DFT results

| Formula | Symmetry | Functional | Result | expt. |
|---|---|---|---|---|
| HfPdF6 | R-3 | r²SCAN+rVV10 | mean atomic volume 14.1 A^3/atom | - |
| AgF | P63/mmc | HSE | theoretical electronic band gap 1.29 eV | AgF (rocksalt, Fm-3m): band gap 2.8 eV (indirect) |
| MnCuK2Cl6 | Cmc2_1 | r²SCAN+U+rVV10 | maximum on-site magnetic moment 4.32 Bohr magnetons; net magnetization 0.20 T; magnitude of the spin polarization at the Fermi level 100 %; energy gain of the FM state over the most stable alternative spin configuration 13 meV per magnetic atom | - |
| Cu2InGaO4 | P-3m1 | BLYP | mean atomic volume 13.3 A^3/atom | - |